Computed values

When Ag4Sn (space group R-3m) is calculated with DFT (PBEsol), the unit cell volume (hexagonal axes) is 275.4 Å³, the number of atoms in the cell is 15 and the volume per atom is 18.36 Å³.
We ran DFT (PBE) on GeIn2S2Te2 (space group I-4m2) and found that its cell volume (14 atoms) is 373.8 Å³.
We ran DFT (PBEsol) on LuYAl2O6 (space group Fm-3m) and found that its unit cell volume is 392.7 Å³ and its number of atoms in the cell is 40.
We ran r2SCAN meta-GGA on ScAgIn (space group P-62m) and found that its unit-cell volume (Z = 3) is 185.4 Å³ and its volume per atom is 20.60 Å³.
We ran MACE-MPA-0 (machine-learned potential) on β-cristobalite silica (space group I-42d) and found that its unit cell volume (12 atoms) is 189.5 Å³ and its volume per atom is 15.80 Å³.
When SrCoRuO5 (space group C2/c) is calculated with r2SCAN+U, the unit cell volume (32 atoms) is 411.5 Å³.
When rhombohedral boron carbide is calculated with MACE-MPA-0 (machine-learned potential), the unit cell volume (hexagonal axes, Z = 9) is 334.0 Å³.
We ran MACE-MPA-0+D3(BJ) (machine-learned potential) on InAlS2Se (space group Cmc21) and found that its unit-cell volume (Z = 4) is 456.3 Å³.